Simulation summary

compound; space group; functional; unit cell volume [Å³]; number of atoms in the cell; volume per atom [Å³]
CdZr2Mo; P4/mmm; PBEsol; 78.04; 4; 19.51